Calculated properties

crystal, space group, functional, result
EuOsSi, P4/nmm, DFT-r2SCAN, energy above hull 0.0 meV/atom; cohesive energy 5.55 eV/atom; states at Fermi level 0.83 per eV per atom; unenhanced Sommerfeld coefficient 5.88 mJ/(mol K²); density 9.76 g/cm³; formation energy with spin-orbit coupling -0.561 eV/atom
Mg14FeBi, "P-6m2, #187", DFT-r2SCAN, energy above hull 106 meV/atom; cohesive energy 1.88 eV/atom; states at Fermi level 0.42 per eV per atom; unenhanced Sommerfeld coefficient 15.8 mJ/(mol K²); density 2.84 g/cm³; formation energy with spin-orbit coupling 0.061 eV/atom
Ti4Ni2Zn5, P2/m, DFT-r2SCAN, energy above hull 84 meV/atom; cohesive energy 3.47 eV/atom; states at Fermi level 0.60 per eV per atom; unenhanced Sommerfeld coefficient 15.5 mJ/(mol K²); density 6.64 g/cm³
Ag2InGa2, P63/mmc, DFT-r2SCAN, energy above hull 79 meV/atom; cohesive energy 2.72 eV/atom; states at Fermi level 0.32 per eV per atom; unenhanced Sommerfeld coefficient 3.70 mJ/(mol K²); density 7.62 g/cm³
Y3ZnAl3Si2, P-62m, DFT-r2SCAN, energy above hull 18 meV/atom; cohesive energy 4.41 eV/atom; states at Fermi level 0.38 per eV per atom; unenhanced Sommerfeld coefficient 8.01 mJ/(mol K²); density 4.43 g/cm³
Sr2Pd5Cu5, "Pmmm, #47", DFT-r2SCAN, energy above hull 33 meV/atom; cohesive energy 3.97 eV/atom; states at Fermi level 0.30 per eV per atom; unenhanced Sommerfeld coefficient 8.4 mJ/(mol K²); density 8.33 g/cm³
Au6Zn12Sn, "R-3m, #166", DFT-r2SCAN, energy above hull 69 meV/atom; cohesive energy 2.30 eV/atom; states at Fermi level 0.26 per eV per atom; unenhanced Sommerfeld coefficient 11.6 mJ/(mol K²); density 10.52 g/cm³; formation energy with spin-orbit coupling -0.131 eV/atom
La3PdSi2, "Pnma, #62", DFT-r2SCAN, energy above hull 1 meV/atom; cohesive energy 5.04 eV/atom; states at Fermi level 0.45 per eV per atom; unenhanced Sommerfeld coefficient 6.42 mJ/(mol K²); density 5.94 g/cm³
RbPdTeO6, "P312, #149", DFT-r2SCAN, energy above hull 85 meV/atom; cohesive energy 3.62 eV/atom; states at Fermi level 0.30 per eV per atom; unenhanced Sommerfeld coefficient 6.39 mJ/(mol K²); density 4.62 g/cm³; formation energy with spin-orbit coupling -0.926 eV/atom
Mn2HfAl, "Fm-3m, #225", DFT-r2SCAN, energy above hull 107 meV/atom; cohesive energy 4.30 eV/atom; states at Fermi level 0.80 per eV per atom; unenhanced Sommerfeld coefficient 7.52 mJ/(mol K²); density 8.43 g/cm³; formation energy with spin-orbit coupling -0.198 eV/atom
RbMgRu2O8, "P-3, #147", DFT-r2SCAN, energy above hull 75 meV/atom; cohesive energy 4.51 eV/atom; states at Fermi level 0.71 per eV per atom; unenhanced Sommerfeld coefficient 20.2 mJ/(mol K²); density 3.67 g/cm³
Sr2Ni3CuP4, "P-4m2, #115", DFT-r2SCAN, energy above hull 56 meV/atom; cohesive energy 4.28 eV/atom; states at Fermi level 0.47 per eV per atom; unenhanced Sommerfeld coefficient 11.2 mJ/(mol K²); density 5.70 g/cm³
FePt2O6, P-31m, DFT-r2SCAN, energy above hull 101 meV/atom; cohesive energy 4.46 eV/atom; states at Fermi level 0.43 per eV per atom; unenhanced Sommerfeld coefficient 9.09 mJ/(mol K²); density 9.38 g/cm³; formation energy with spin-orbit coupling -0.816 eV/atom
DyFe6Ga6, Immm, DFT-r2SCAN, energy above hull 0.0 meV/atom; states at Fermi level 0.40 per eV per atom; unenhanced Sommerfeld coefficient 12.2 mJ/(mol K²); density 8.25 g/cm³; net moment without 4f moments 13.09 μB per formula unit
Pd2Pt3Cu3, C2/m, DFT-r2SCAN, energy above hull 34 meV/atom; cohesive energy 4.72 eV/atom; states at Fermi level 0.82 per eV per atom; unenhanced Sommerfeld coefficient 15.52 mJ/(mol K²); density 14.71 g/cm³; formation energy with spin-orbit coupling -0.105 eV/atom
Au4Zn3Al, "I4/mmm, #139", DFT-r2SCAN, energy above hull 30 meV/atom; cohesive energy 2.96 eV/atom; states at Fermi level 0.21 per eV per atom; unenhanced Sommerfeld coefficient 4.00 mJ/(mol K²); density 13.37 g/cm³; formation energy with spin-orbit coupling -0.260 eV/atom